Computed values

## Heusler TiNi₂Ga [Fm3̄m]
PBEsol+DMFT results
electronic specific heat coefficient C_el/T: 10.452 mJ/(mol K²)

## Ta2Al5Ge5 [Cmcm]
DFT (r2SCAN) results
distance to the convex hull: 99 meV/atom
cohesive energy: 4.56 eV atom⁻¹
D(E_F): 0.19 per eV per atom
Sommerfeld constant without mass enhancement: 5.5 mJ/(mol K²)
mass density: 6.73 g cm⁻³
formation enthalpy with spin-orbit coupling: -0.124 eV atom⁻¹